DFT results

r2SCAN+U predicts that MnSb2O4 (space group P42/mbc) has a F_vib(50 K) of 56 meV/atom, a F_vib(100 K) of 53 meV/atom, a F_vib(200 K) of 39 meV/atom, a F_vib(298 K) of 17 meV/atom, a F_vib(600 K) of -88 meV/atom and a F_vib(1000 K) of -283 meV/atom.

r2SCAN gives Zn4Se3S (space group R3m) a F_vib(50 K) of 31 meV/atom, a F_vib(100 K) of 26 meV/atom, a F_vib(200 K) of 7 meV/atom, a F_vib(298 K) of -24 meV/atom, a F_vib(600 K) of -161 meV/atom and a F_vib(1000 K) of -401 meV/atom.

r2SCAN gives MgSnTeO6 (space group P-31c, No. 163) a F_vib(50 K) of 75 meV/atom, a F_vib(100 K) of 73 meV/atom, a F_vib(200 K) of 66 meV/atom, a F_vib(298 K) of 53 meV/atom, a F_vib(600 K) of -23 meV/atom and a F_vib(1000 K) of -179 meV/atom.

r2SCAN predicts that BiCu3S4 (space group I-42m, No. 121) has a F_vib(50 K) of 32 meV/atom, a F_vib(100 K) of 27 meV/atom, a F_vib(200 K) of 7 meV/atom, a F_vib(298 K) of -24 meV/atom, a F_vib(600 K) of -161 meV/atom and a F_vib(1000 K) of -402 meV/atom.

r2SCAN gives SrIrTeO6 (space group P-31c, No. 163) a F_vib(50 K) of 68 meV/atom, a F_vib(100 K) of 66 meV/atom, a F_vib(200 K) of 56 meV/atom, a F_vib(298 K) of 39 meV/atom, a F_vib(600 K) of -49 meV/atom and a F_vib(1000 K) of -220 meV/atom.

r2SCAN predicts that AcTiAsO2 (space group Cmcm, No. 63) has a F_vib(50 K) of 45 meV/atom, a F_vib(100 K) of 42 meV/atom, a F_vib(200 K) of 28 meV/atom, a F_vib(298 K) of 4 meV/atom, a F_vib(600 K) of -109 meV/atom and a F_vib(1000 K) of -317 meV/atom.

r2SCAN+rVV10 predicts that Mn2NbSe6 (space group C2/m, No. 12) has a F_vib(50 K) of 27 meV/atom, a F_vib(100 K) of 22 meV/atom, a F_vib(200 K) of 1 meV/atom, a F_vib(298 K) of -32 meV/atom, a F_vib(600 K) of -176 meV/atom and a F_vib(1000 K) of -427 meV/atom.

r2SCAN gives GeNb2O6 (space group Cc, No. 9) a F_vib(50 K) of 66 meV/atom, a F_vib(100 K) of 65 meV/atom, a F_vib(200 K) of 56 meV/atom, a F_vib(298 K) of 39 meV/atom, a F_vib(600 K) of -47 meV/atom and a F_vib(1000 K) of -217 meV/atom.

r2SCAN gives BaH2TeO2F4 (space group Pmn21, No. 31) a F_vib(50 K) of 100 meV/atom, a F_vib(100 K) of 97 meV/atom, a F_vib(200 K) of 85 meV/atom, a F_vib(298 K) of 64 meV/atom, a F_vib(600 K) of -34 meV/atom and a F_vib(1000 K) of -215 meV/atom.

r2SCAN predicts that rock-salt CaS (space group Fm-3m) has a F_vib(50 K) of 37 meV/atom, a F_vib(100 K) of 35 meV/atom, a F_vib(200 K) of 22 meV/atom, a F_vib(298 K) of -3 meV/atom, a F_vib(600 K) of -118 meV/atom and a F_vib(1000 K) of -331 meV/atom.

r2SCAN gives NaGaGe2O6 clinopyroxene a F_vib(50 K) of 72 meV/atom, a F_vib(100 K) of 71 meV/atom, a F_vib(200 K) of 62 meV/atom, a F_vib(298 K) of 47 meV/atom, a F_vib(600 K) of -36 meV/atom and a F_vib(1000 K) of -201 meV/atom.

r2SCAN predicts that LiSr3IrO6 (space group C2/c, No. 15) has a F_vib(50 K) of 55 meV/atom, a F_vib(100 K) of 53 meV/atom, a F_vib(200 K) of 41 meV/atom, a F_vib(298 K) of 22 meV/atom, a F_vib(600 K) of -77 meV/atom and a F_vib(1000 K) of -265 meV/atom.